compound & space group & theory & result \\
\hline
Fe3RuS8 & P2/m & r2SCAN+rVV10 & cell volume (Z = 1) 166.4 Å³; volume per atom 13.87 Å³ \\
Mg4AlSb & R-3m & PBEsol & cell volume (hexagonal axes) 450.2 Å³; number of atoms in the cell 18 \\